Calculated properties

Ni3AgO [Pm-3m] | DFT-r2SCAN | density of states at the Fermi energy: 0.50 per eV per atom
Ba3V2S8 [R-3m] | r2SCAN+rVV10 | conduction-band effective mass: 2.40 m0
monoclinic Na2Ti6O13 [#12] | HSEsol | calculated energy gap: 4.7 eV; vs measured: band gap 3.5 eV (powder)
SrPdO3 [Cmcm], at 300 K | DFT-r2SCAN | cubic force at classical thermal amplitudes (% of harmonic): 14 | percentage contribution of four-phonon processes to the scattering of heat-carrying phonons: 5 | Wigner coherence term as a percentage of total κL: 1
tetragonal YCuInAl4 [#123] | DFT-r2SCAN | volume per atom: 19 A^3/atom
monoclinic C6H11NO3S [#5] | r2SCAN+SOC | energy separation of the spin-split valence bands: 0.00 meV | SOC-induced conduction-band spin splitting: 0.00 meV
Ba4La2Cu6O13 [Fmmm], neutral La vacancy, La-rich | DFT-r2SCAN | formation energy of the unrelaxed defect: 13.18 eV
triclinic KRhHCl6 [#1] | r2SCAN+rVV10 | E_above_hull: 71 meV atom⁻¹ | cohesive energy (E_coh): 2.92 eV per atom | D_calc: 2.76 g cm⁻³
Ti8ON7 [Fm-3m], dilute Si solute | DFT-r2SCAN (remark: it replaces Ti) | solution enthalpy at the solid solubility limit: 3.61 eV | solute misfit volume: -3.3 Å³ per solute atom
cubic NbV2Al [#225] | SCAN+rVV10 | calculated largest spacing between adjacent energy levels near the Fermi level: 0.665 eV | calculated energy gap between occupied and unoccupied states: 0.665 eV
La3RuAl3Si2 [P-62m] | DFT-r2SCAN | Si-site Vzz: -4.43 ×10²¹ V/m² | EFG asymmetry parameter η at the Si site: 0.00
cubic Cs2GeCl6 [#225], (111) slab, outermost layer Cs, subsurface 3 Cl | r2SCAN+rVV10 | surface formation energy: 0.2 J/m^2
diopside-type CaMgGe2O6, temp. 300 K | DFT-r2SCAN | frequency at which the normalised accumulated lattice thermal conductivity reaches 50%: 73 cm-1 | frequency at which the normalised accumulated lattice thermal conductivity reaches 90%: 227 cm-1
Mg2Mo3O8 [P63mc], Mo vacancy, in the growth that favours it most | r2SCAN with HSE06 band edges | energy of formation for net charge +2 with the electron chemical potential at the VBM: 0.42 eV | energy of formation for net charge +1 with the electron chemical potential at the VBM: 1.13 eV | energy of formation for net charge 0 with the electron chemical potential at the VBM: 2.27 eV | energy of formation for net charge -1 with the electron chemical potential at the VBM: 3.99 eV | energy of formation for net charge -2 with the electron chemical potential at the VBM: 6.14 eV
cubic Ba2CrTaS6 [#225] | r2SCAN shifted to the HSE06 gap | direct contribution to the absorption coefficient at 589 nm: 20 per μm | ideal solar cell efficiency for a 0.5 μm thick absorber with direct absorption only: 23.6 %
interface between Zr5Si3 and Ge(111) | DFT-r2SCAN | energy per unit interface area: 0.39 J/m^2
Co3Ga3Ge [R-3m] | DFT-r2SCAN | Co 3d projected DOS at the Fermi level (states/eV per Co atom): 0.59 | Ga 4s projected DOS at the Fermi level (states/eV per Ga atom): 0.023 | Ga 4p projected DOS at the Fermi level (states/eV per Ga atom): 0.19 | Ge 4s projected DOS at the Fermi level (states/eV per Ge atom): 0.027 | Ge 4p projected DOS at the Fermi level (states/eV per Ge atom): 0.23
orthorhombic Al5As3Se3 [#25], (100) slab | r2SCAN+rVV10 | surface formation energy: 0.8 J/m^2
monoclinic TeAt3 [#12] | r2SCAN shifted to the HSE06 gap+SOC | calculated energy difference ΔE (absorption onset minus band gap): 0.21 eV | direct optical absorption onset E_onset at 10 μm⁻¹: 1.46 eV | direct contribution to the absorption coefficient at 589 nm: 52 per μm | ideal solar cell efficiency for a 0.5 μm thick absorber with direct absorption only: 26.9 %
tetragonal V4Ru5Si [#123] | DFT-r2SCAN | molecular-field ordering temperature: 405 K | asymptotic Curie temperature: 405 K
MgTe6O13 [R-3], at 300 K | DFT-r2SCAN | lattice contribution to the thermal conductivity: 1.7 W m-1 K-1 | kL (no isotope scattering): 1.7 W m-1 K-1 | κL at 100 nm grain size: 1.3 W m-1 K-1 | lattice thermal diffusivity: 0.74 mm²/s | constant-volume heat capacity: 2.27 MJ/(m³ K) | anharmonic phonon line width in % of frequency (heat-capacity-weighted average): 3.4
Rb4NpO5 [I4] | r2SCAN shifted to the HSE06 gap | direct optical absorption onset E_onset at 1 μm⁻¹: 4.57 eV | calculated energy difference ΔE (absorption onset minus band gap): 0.77 eV | direct optical absorption onset E_onset at 10 μm⁻¹: 4.94 eV | direct contribution to the absorption coefficient at 589 nm: 0.00 per μm | ideal solar cell efficiency for a 0.5 μm thick absorber with direct absorption only: 0.0 %
Rb2ThAu2Te4 [C2/m] | MACE-MPA-0+D3(BJ) (machine-learned potential) | E_form: -0.8 eV per atom
rhombohedral Na2ZnGeBr6 [#146] | r2SCAN+rVV10 | calculated energy gap: 3.6 eV